Calculated properties

formula  symmetry  system  method  remark  result
triclinic CsCeSn₂Br₈  No. 2  -  DFT-HSE06  -  computed direct band gap 3.87 eV
trigonal Ba₂PbS₃  No. 164  -  DFT-r2SCAN  -  electron effective mass 0.40 m_e
tetragonal HfZr₂TiN₄  No. 99  (110) surface, film thickness 9.0 Å  DFT-HSE06  -  WF 1.90 eV
Ba3In4Bi4  Immm  -  r2SCAN+rVV10  metallic, and in good metals electrons carry most of the heat  bulk modulus divided by modulus of rigidity 2.99; longitudinal wave velocity 2.60 km s⁻¹; transverse sound velocity 1.25 km s⁻¹; Debye-averaged speed of sound 1.41 km s⁻¹; T_D 128 K; minimum lattice thermal conductivity κ_min 0.27 W/mK
clinopyroxene CaCoSi₂O₆  -  -  Boltzmann equation in the hybrid HSE06  -  off-diagonal share of the lattice thermal conductivity at 300 K in an HSE06 BTE calculation 9.12 %; mean relative phonon linewidth at 300 K (BTE, HSE06) 1.69 %
tetragonal InCrFBr₂  No. 123  -  PBEsol+DMFT  -  computed E_g 1.10 eV
cubic ThP₂O₇  -  -  DFT-r2SCAN  -  volume 18.1 Å³/atom
hexagonal NaSc₂S₃  No. 194  (0001) surface  DFT-r2SCAN  -  WF 1.57 eV